r2SCAN+rVV10 predicts that Cu$_{2}$Ga$_{2}$Se$_{7}$Cl$_{8}$ (space group No. 15) has an average Bader charge of Cu of 0.56 e, an average Bader charge of Ga of 1.65 e, an average Bader charge of Se of 0.05 e and an average Bader charge of Cl of -0.60 e.

r2SCAN+rVV10 gives K$_{3}$MgIn$_{3}$Cl$_{8}$ (space group No. 166) an average Bader charge of K of 0.85 e, an average Bader charge of Mg of 1.74 e, an average Bader charge of In of 0.78 e and an average Bader charge of Cl of -0.83 e.

r²SCAN gives Ca$_{2}$MgMoN$_{4}$ (space group No. 31) an average Bader charge of Ca of 1.48 e, an average Bader charge of Mg of 1.70 e, an average Bader charge of Mo of 2.20 e and an average Bader charge of N of -1.72 e.

r2SCAN+rVV10 gives Tl$_{3}$Ce$_{2}$BiS$_{6}$ (space group No. 12) an average Bader charge of Tl of 0.60 e, an average Bader charge of Ce of 1.86 e, an average Bader charge of Bi of 1.36 e and an average Bader charge of S of -1.15 e.

r²SCAN gives BaCa$_{4}$Mg$_{5}$ (space group No. 123) an average Bader charge of Ba of 0.87 e, an average Bader charge of Ca of 1.20 e and an average Bader charge of Mg of -1.13 e.

r²SCAN predicts that Fe14ZnGe (space group Cmmm) has an average Bader charge of Fe of 0.04 e, an average Bader charge of Zn of -0.09 e and an average Bader charge of Ge of -0.48 e.

r²SCAN gives SrZnAl$_{3}$ (space group No. 119) an average Bader charge of Sr of 1.32 e, an average Bader charge of Zn of -0.74 e and an average Bader charge of Al of -0.19 e.

r²SCAN gives La$_{12}$Fe$_{2}$In$_{3}$ (space group No. 139) an average Bader charge of La of 0.68 e, an average Bader charge of Fe of -1.35 e and an average Bader charge of In of -1.81 e.

r2SCAN+rVV10 predicts that C4H16In2N2S7Sb2 (space group C2/c) has an average Bader charge of N of -1.10 e, an average Bader charge of H of 0.17 e, an average Bader charge of In of 1.32 e, an average Bader charge of Sb of 1.20 e, an average Bader charge of C of 0.24 e and an average Bader charge of S of -0.94 e.

r2SCAN+rVV10 predicts that KCuSnCl$_{6}$ (space group No. 163) has an average Bader charge of K of 0.87 e, an average Bader charge of Cu of 0.74 e, an average Bader charge of Sn of 2.11 e and an average Bader charge of Cl of -0.62 e.

r2SCAN+rVV10 gives C4H4N6O7 (space group P-1) an average Bader charge of C of 0.53 e, an average Bader charge of H of 0.11 e, an average Bader charge of O of -0.54 e and an average Bader charge of N of 0.20 e.

r²SCAN predicts that ScRu$_{4}$B$_{4}$ (space group No. 142) has an average Bader charge of Sc of 1.70 e, an average Bader charge of Ru of -0.20 e and an average Bader charge of B of -0.22 e.

r²SCAN gives Ba$_{2}$AgAu (space group No. 38) an average Bader charge of Ba of 1.15 e, an average Bader charge of Ag of -0.99 e and an average Bader charge of Au of -1.32 e.

r2SCAN+rVV10 predicts that CsSnICl$_{2}$ (space group No. 11) has an average Bader charge of Cs of 0.86 e, an average Bader charge of Sn of 1.12 e, an average Bader charge of I of -0.59 e and an average Bader charge of Cl of -0.70 e.

r²SCAN predicts that Sc2InSn2 (space group P4/mbm) has an average Bader charge of Sc of 1.44 e, an average Bader charge of In of -0.32 e and an average Bader charge of Sn of -1.28 e.

r²SCAN gives KSn$_{2}$(PO$_{4}$)$_{3}$ (space group No. 167) an average Bader charge of K of 0.90 e, an average Bader charge of Sn of 2.80 e, an average Bader charge of P of 3.92 e and an average Bader charge of O of -1.52 e.

r²SCAN gives Ag$_{5}$Au$_{2}$Zn$_{12}$ (space group No. 12) an average Bader charge of Ag of -0.26 e, an average Bader charge of Au of -0.86 e and an average Bader charge of Zn of 0.25 e.

r²SCAN predicts that La$_{5}$MgIn$_{6}$ (space group No. 71) has an average Bader charge of La of 1.17 e, an average Bader charge of Mg of 1.41 e and an average Bader charge of In of -1.21 e.

r²SCAN gives Ra$_{2}$ScTaO$_{6}$ (space group No. 225) an average Bader charge of Ra of 1.61 e, an average Bader charge of Sc of 2.11 e, an average Bader charge of Ta of 2.96 e and an average Bader charge of O of -1.38 e.

r²SCAN predicts that Sc2Mn17C2 (space group C2/m) has an average Bader charge of Sc of 1.65 e, an average Bader charge of Mn of 0.00 e and an average Bader charge of C of -1.66 e.

r²SCAN gives BaZnAl$_{3}$ (space group No. 107) an average Bader charge of Ba of 1.14 e, an average Bader charge of Zn of -1.09 e and an average Bader charge of Al of -0.02 e.

r2SCAN+rVV10 predicts that Cs2PbNb6Br18 (space group R-3) has an average Bader charge of Cs of 0.85 e, an average Bader charge of Pb of 1.22 e, an average Bader charge of Nb of 1.23 e and an average Bader charge of Br of -0.57 e.

r²SCAN predicts that lithium permanganate (space group No. 63) has an average Bader charge of Li of 0.92 e, an average Bader charge of Mn of 2.10 e and an average Bader charge of O of -0.75 e.

r²SCAN predicts that K$_{2}$NbO$_{3}$F (space group No. 107) has an average Bader charge of K of 0.86 e, an average Bader charge of Nb of 2.84 e, an average Bader charge of O of -1.24 e and an average Bader charge of F of -0.85 e.